Computed values

Rb2TlCrBr6 in P21/c | r2SCAN+U+rVV10 | dNN(Cr–Br) 2.52 Å | dNN(Tl–Br) 3.14 Å | dNN(Rb–Br) 3.39 Å
cesium silver thorium selenide (CsAgThSe3) in Cmcm | r2SCAN+rVV10 | dNN(Ag–Se) 2.62 Å | dNN(Th–Se) 2.93 Å | dNN(Cs–Se) 3.58 Å
intermetallic Ni3Pd in Pmm2 | r2SCAN | Ni–Ni nearest-neighbor distance 2.50 Å | dNN(Ni–Pd) 2.54 Å
C14H16CdN2O6 in P21/c | r2SCAN+rVV10 | dNN(H–O) 0.97 Å | dNN(H–C) 1.08 Å | dNN(C–O) 1.26 Å | dNN(N–C) 1.33 Å | C–C nearest-neighbor distance 1.39 Å | dNN(Cd–O) 2.29 Å
Tl3CeSc2S6 in C2/m | r2SCAN+rVV10 | dNN(Sc–S) 2.60 Å | dNN(Ce–S) 2.81 Å | dNN(Tl–S) 3.10 Å
calcium cerium thorium arsenide (Ca3Ce2ThAs6) in C2/m | r2SCAN+rVV10 | dNN(Ce–As) 2.92 Å | dNN(Th–As) 2.96 Å | dNN(Ca–As) 3.01 Å
intermetallic Mg2Zn2Ga7 in C2/m | r2SCAN | dNN(Zn–Ga) 2.48 Å | dNN(Mg–Ga) 2.82 Å
pentalithium aluminate in Pbca | r2SCAN | dNN(Al–O) 1.76 Å | dNN(Li–O) 1.90 Å
intermetallic CuAu4Al in Cmmm | r2SCAN | dNN(Au–Al) 2.58 Å | dNN(Cu–Au) 2.71 Å
thallium mercury protactinium selenide (Tl3Hg2PaSe6) in C2/m | r2SCAN+rVV10 | dNN(Hg–Se) 2.53 Å | dNN(Pa–Se) 2.69 Å | dNN(Tl–Se) 3.11 Å
C30H44N2O4 in P-1 | r2SCAN+rVV10 | dNN(C–H) 1.08 Å | dNN(C–N) 1.27 Å | dNN(C–O) 1.35 Å | C–C nearest-neighbor distance 1.38 Å
Y5AgSe4 in C2/m | r2SCAN | dNN(Ag–Y) 2.87 Å | dNN(Y–Se) 2.88 Å
intermetallic Ti2TaRu in P4/mmm | r2SCAN | dNN(Ti–Ru) 2.65 Å | dNN(Ti–Ta) 2.86 Å
Sr3Si2P4 in C2/c | r2SCAN+rVV10 | dNN(Si–P) 2.23 Å | dNN(Sr–P) 3.02 Å
intermetallic La2NiPt in P21/m | r2SCAN | dNN(Ni–Pt) 2.86 Å | dNN(La–Ni) 3.00 Å
niobium selenide (NbSe5) in Cmcm | r2SCAN+rVV10 | Se–Se nearest-neighbor distance 2.32 Å | dNN(Nb–Se) 2.62 Å
Li2SmGdF8 in I-4 | r2SCAN | dNN(Li–F) 1.89 Å | dNN(Gd–F) 2.29 Å | dNN(Sm–F) 2.31 Å
vanadium molybdenum fluoride (VMoF6) in R-3 | r2SCAN+U | dNN(V–F) 1.94 Å | dNN(Mo–F) 2.06 Å
intermetallic YVFe10Co in Imm2 | r2SCAN | dNN(V–Fe) 2.33 Å | dNN(Fe–Co) 2.39 Å | Fe–Fe nearest-neighbor distance 2.39 Å | dNN(Y–Fe) 2.95 Å
strontium palladium copper germanide (Sr2Pd6CuGe) in C2/m | r2SCAN | dNN(Pd–Ge) 2.44 Å | dNN(Pd–Cu) 2.53 Å | dNN(Sr–Pd) 3.15 Å
intermetallic Zr3Co8Pt in R3m | r2SCAN | Co–Co nearest-neighbor distance 2.38 Å | dNN(Zr–Co) 2.73 Å | dNN(Co–Pt) 2.78 Å
Ca2AuSn in P4/mmm | r2SCAN | dNN(Ca–Au) 3.12 Å | dNN(Ca–Sn) 3.35 Å
potassium cobalt fluoride (K3Co2F7) in C2 | r2SCAN+U | dNN(Co–F) 2.02 Å | dNN(K–F) 2.61 Å
lithium rhodium hydride (Li4RhH6) in R-3c | r2SCAN | dNN(Rh–H) 1.71 Å | dNN(Li–H) 2.03 Å